Simulation summary

* PrPd2Hg4Tl3 in I-4m2, no. 119: r2SCAN+rVV10 cell volume V 478.2 Å³, number of atoms in the cell 20
* BaCF in C2/m, no. 12: HSE06 unit cell volume (Z = 4) 258.2 Å³
* RbVCl3 in P6_3/mmc, no. 194: PBE+U unit cell volume (10 atoms) 278.3 Å³, volume per atom 27.83 Å³
* Li3S in P6_3/m, no. 176: r²SCAN conventional cell volume 122.0 Å³, number of atoms in the cell 8
* Na4Ge2Si3O12 in R-3c, no. 167: r²SCAN unit-cell volume (hexagonal axes, 126 atoms) 1387 Å³
* GeSiC2 in R3m, no. 160: PET-MAD-S 1.6+D3(BJ) (machine-learned potential) unit cell volume (hexagonal axes) 193.8 Å³, number of formula units Z 3
* MgTi(BO3)2 in R-3, no. 148: r2SCANh volume of the conventional unit cell (hexagonal axes, Z = 3) 270.9 Å³
* NbPbC2 in P-3m1: PET-OMAD-S (machine-learned potential) cell volume 133.5 Å³, number of atoms in the cell 8
* Cs2PtH3F3 in Fmm2, no. 42: r²SCAN unit-cell volume 700.1 Å³, number of formula units Z 4
* chalcopyrite copper indium sulfide in I-42d, no. 122: HSE03 unit cell volume 346.2 Å³, number of formula units Z 4
* Lu2O2Se in P-3m1: CHGNet 0.3.0 (machine-learned potential) conventional cell volume (Z = 1) 82.28 Å³
* Fe7Ga3 in C2/m, no. 12: r²SCAN volume of the unit cell (Z = 2) 247.4 Å³